Task: estimate the r²SCAN+rVV10 result for triclinic BaAg2Te2 (space group P-1).
Answer: electron effective mass 0.21 m_e

Q: What does r²SCAN+rVV10 give for 1L ZrNCl on a Tl (0001) electrode?
A: The unrelaxed work of separation is 0.374 J/m², the spacing is 3.09 Å and the work function of the contact is 3.663 eV.